Simulation summary

| crystal | space group | system | theory | remark | result |
|---|---|---|---|---|---|
| NASICON-type lithium titanium phosphate | - | electrons in the conduction band | r2SCAN + SOC | The electrons are so heavy that they may hop rather than move in bands, which the calculation assumes | thermopower at 300 K for a doping level of 1e+18 cm⁻³ -761 uV/K; thermopower at 300 K for a doping level of 1e+19 cm⁻³ -562 uV/K; thermopower at 300 K for a doping level of 1e+20 cm⁻³ -363 uV/K; thermopower at 300 K for a doping level of 1e+21 cm⁻³ -160 uV/K |
| Sr2PbO4 | Pbam | holes | r2SCAN + SOC | - | thermopower at 300 K for a doping level of 1e+18 cm⁻³ 692 uV/K; thermopower at 300 K for a doping level of 1e+19 cm⁻³ 494 uV/K; thermopower at 300 K for a doping level of 1e+20 cm⁻³ 300 uV/K; thermopower at 300 K for a doping level of 1e+21 cm⁻³ 133 uV/K |
| BaGe2S5 | Fd-3m, No. 227 | positive charge carriers (holes) | r2SCAN + SOC | - | thermopower at 300 K for a doping level of 1e+18 cm⁻³ 627 uV/K; thermopower at 300 K for a doping level of 1e+19 cm⁻³ 429 uV/K; thermopower at 300 K for a doping level of 1e+20 cm⁻³ 233 uV/K; thermopower at 300 K for a doping level of 1e+21 cm⁻³ 67 uV/K |
| gamma-SnF2 | P41212 | holes | HSE06 + SOC | - | thermopower at 300 K for a doping level of 1e+18 cm⁻³ 525 uV/K; thermopower at 300 K for a doping level of 1e+19 cm⁻³ 329 uV/K; thermopower at 300 K for a doping level of 1e+20 cm⁻³ 148 uV/K; thermopower at 300 K for a doping level of 1e+21 cm⁻³ 43 uV/K |
| Ru2SeS3 | P21, No. 4 | electrons in the conduction band | HSE06 + SOC | - | thermopower at 300 K for a doping level of 1e+18 cm⁻³ -367 uV/K; thermopower at 300 K for a doping level of 1e+19 cm⁻³ -180 uV/K; thermopower at 300 K for a doping level of 1e+20 cm⁻³ -53 uV/K |
| Sr3CaHf4O12 | Pm, No. 6 | electrons in the conduction band | HSE06 + SOC | - | thermopower at 300 K for a doping level of 1e+18 cm⁻³ -464 uV/K; thermopower at 300 K for a doping level of 1e+19 cm⁻³ -271 uV/K; thermopower at 300 K for a doping level of 1e+20 cm⁻³ -117 uV/K; thermopower at 300 K for a doping level of 1e+21 cm⁻³ -47 uV/K |
| Sr4Ta2O9 | P63/m, No. 176 | electrons in the conduction band | r2SCAN + SOC | - | thermopower at 300 K for a doping level of 1e+18 cm⁻³ -509 uV/K; thermopower at 300 K for a doping level of 1e+19 cm⁻³ -313 uV/K; thermopower at 300 K for a doping level of 1e+20 cm⁻³ -140 uV/K; thermopower at 300 K for a doping level of 1e+21 cm⁻³ -48 uV/K |
| NdAsO4 | I41/a | electrons | r2SCAN + SOC | - | thermopower at 300 K for a doping level of 1e+18 cm⁻³ -494 uV/K; thermopower at 300 K for a doping level of 1e+19 cm⁻³ -314 uV/K; thermopower at 300 K for a doping level of 1e+20 cm⁻³ -201 uV/K; thermopower at 300 K for a doping level of 1e+21 cm⁻³ -94 uV/K |
| beta-zirconium nitride iodide | - | positive charge carriers (holes) | r2SCAN + SOC | The undoped crystal's own electrons and holes change the coefficient by 10 μV/K or more up to 10¹⁸ per cm³ at 600 K and up to 10¹⁹ at 900 K, and the second set's often at heavier doping and lower temperature too. Those values hang on the gap, and on giving electrons and holes the same relaxation time. r2SCAN usually makes a gap too narrow. HSE06 gives these bands a gap of 1.07 eV | thermopower at 300 K for a doping level of 1e+18 cm⁻³ 441 uV/K; thermopower at 300 K for a doping level of 1e+19 cm⁻³ 248 uV/K; thermopower at 300 K for a doping level of 1e+20 cm⁻³ 89 uV/K; thermopower at 300 K for a doping level of 1e+21 cm⁻³ 22 uV/K |
| CaTiSiO5 | C2/c | electrons | r2SCAN + SOC | - | thermopower at 300 K for a doping level of 1e+18 cm⁻³ -663 uV/K; thermopower at 300 K for a doping level of 1e+19 cm⁻³ -466 uV/K; thermopower at 300 K for a doping level of 1e+20 cm⁻³ -277 uV/K; thermopower at 300 K for a doping level of 1e+21 cm⁻³ -130 uV/K |
| Ti2SnO6 | P-31m, No. 162 | electrons in the conduction band | HSE06 + SOC | - | thermopower at 300 K for a doping level of 1e+18 cm⁻³ -528 uV/K; thermopower at 300 K for a doping level of 1e+19 cm⁻³ -331 uV/K; thermopower at 300 K for a doping level of 1e+20 cm⁻³ -150 uV/K; thermopower at 300 K for a doping level of 1e+21 cm⁻³ -42 uV/K |
| NaGe3P3 | Pmc21, No. 26 | positive charge carriers (holes) | r2SCAN + SOC | - | thermopower at 300 K for a doping level of 1e+18 cm⁻³ 592 uV/K; thermopower at 300 K for a doping level of 1e+19 cm⁻³ 395 uV/K; thermopower at 300 K for a doping level of 1e+20 cm⁻³ 204 uV/K; thermopower at 300 K for a doping level of 1e+21 cm⁻³ 52 uV/K |
| InSbTe3 | R3m, No. 160 | positive charge carriers (holes) | HSE06 + SOC | - | thermopower at 300 K for a doping level of 1e+18 cm⁻³ 54 uV/K; thermopower at 300 K for a doping level of 1e+19 cm⁻³ 178 uV/K; thermopower at 300 K for a doping level of 1e+20 cm⁻³ 53 uV/K; thermopower at 300 K for a doping level of 1e+21 cm⁻³ 34 uV/K |
| tin selenohypodiphosphate | P21/c, No. 14 | positive charge carriers (holes) | HSE06 + SOC | - | thermopower at 300 K for a doping level of 1e+18 cm⁻³ 548 uV/K; thermopower at 300 K for a doping level of 1e+19 cm⁻³ 351 uV/K; thermopower at 300 K for a doping level of 1e+20 cm⁻³ 167 uV/K; thermopower at 300 K for a doping level of 1e+21 cm⁻³ 61 uV/K |
| Na3NpO4(OH)2 | Fdd2, No. 43 | positive charge carriers (holes) | r2SCAN + SOC | The undoped crystal's own electrons and holes change the coefficient by 10 μV/K or more up to 10¹⁸ per cm³ at 900 K, and the second set's often at heavier doping and lower temperature too. Those values hang on the gap, and on giving electrons and holes the same relaxation time. r2SCAN usually makes a gap too narrow. HSE06 gives these bands a gap of 3.14 eV; The holes are so heavy that they may hop rather than move in bands, which the calculation assumes | thermopower at 300 K for a doping level of 1e+18 cm⁻³ 691 uV/K; thermopower at 300 K for a doping level of 1e+19 cm⁻³ 493 uV/K; thermopower at 300 K for a doping level of 1e+20 cm⁻³ 296 uV/K; thermopower at 300 K for a doping level of 1e+21 cm⁻³ 107 uV/K |
| Cd5ZnO6 | C2/m, No. 12 | positive charge carriers (holes) | r2SCAN + SOC | The undoped crystal's own electrons and holes change the coefficient by 10 μV/K or more up to 10¹⁹ per cm³ at 300 K, up to 10²⁰ at 600 K and up to 10²⁰ at 900 K, and the second set's often at heavier doping and lower temperature too. Those values, of which some even have their sign reversed, hang on the gap, and on giving electrons and holes the same relaxation time. r2SCAN usually makes a gap too narrow. HSE06 gives these bands a gap of 1.02 eV | thermopower at 300 K for a doping level of 1e+18 cm⁻³ 116 uV/K; thermopower at 300 K for a doping level of 1e+19 cm⁻³ 529 uV/K; thermopower at 300 K for a doping level of 1e+20 cm⁻³ 354 uV/K; thermopower at 300 K for a doping level of 1e+21 cm⁻³ 172 uV/K |
| silver fluoride | Pm-3m, No. 221 | electrons in the conduction band | HSE06 + SOC | - | thermopower at 300 K for a doping level of 1e+18 cm⁻³ -362 uV/K; thermopower at 300 K for a doping level of 1e+19 cm⁻³ -176 uV/K; thermopower at 300 K for a doping level of 1e+20 cm⁻³ -50 uV/K |
| rock-salt RbI | Fm-3m | electrons | HSE06 + SOC | - | thermopower at 300 K for a doping level of 1e+18 cm⁻³ -353 uV/K; thermopower at 300 K for a doping level of 1e+19 cm⁻³ -168 uV/K; thermopower at 300 K for a doping level of 1e+20 cm⁻³ -47 uV/K |
| BaVO3Cl | Pnma, No. 62 | positive charge carriers (holes) | HSE06 + SOC | - | thermopower at 300 K for a doping level of 1e+18 cm⁻³ 721 uV/K; thermopower at 300 K for a doping level of 1e+19 cm⁻³ 522 uV/K; thermopower at 300 K for a doping level of 1e+20 cm⁻³ 323 uV/K; thermopower at 300 K for a doping level of 1e+21 cm⁻³ 121 uV/K |
| C4H6AgN3O3S | P-1 | electrons | HSE06 + SOC | - | thermopower at 300 K for a doping level of 1e+18 cm⁻³ -592 uV/K; thermopower at 300 K for a doping level of 1e+19 cm⁻³ -394 uV/K; thermopower at 300 K for a doping level of 1e+20 cm⁻³ -203 uV/K; thermopower at 300 K for a doping level of 1e+21 cm⁻³ -47 uV/K |
| B2 strontium oxide | - | positive charge carriers (holes) | HSE06 + SOC | - | thermopower at 300 K for a doping level of 1e+18 cm⁻³ 646 uV/K; thermopower at 300 K for a doping level of 1e+19 cm⁻³ 449 uV/K; thermopower at 300 K for a doping level of 1e+20 cm⁻³ 259 uV/K; thermopower at 300 K for a doping level of 1e+21 cm⁻³ 111 uV/K |
| tungsten dichloride dioxide | Pmc21, No. 26 | positive charge carriers (holes) | HSE06 + SOC | - | thermopower at 300 K for a doping level of 1e+18 cm⁻³ 705 uV/K; thermopower at 300 K for a doping level of 1e+19 cm⁻³ 507 uV/K; thermopower at 300 K for a doping level of 1e+20 cm⁻³ 315 uV/K; thermopower at 300 K for a doping level of 1e+21 cm⁻³ 152 uV/K |
| YSc3O6 | P21/m, No. 11 | electrons in the conduction band | r2SCAN + SOC | - | thermopower at 300 K for a doping level of 1e+18 cm⁻³ -507 uV/K; thermopower at 300 K for a doping level of 1e+19 cm⁻³ -311 uV/K; thermopower at 300 K for a doping level of 1e+20 cm⁻³ -134 uV/K; thermopower at 300 K for a doping level of 1e+21 cm⁻³ -25 uV/K |
| benitoite-type KMgP3O9 | - | positive charge carriers (holes) | HSE06 + SOC | - | thermopower at 300 K for a doping level of 1e+18 cm⁻³ 705 uV/K; thermopower at 300 K for a doping level of 1e+19 cm⁻³ 506 uV/K; thermopower at 300 K for a doping level of 1e+20 cm⁻³ 308 uV/K; thermopower at 300 K for a doping level of 1e+21 cm⁻³ 114 uV/K |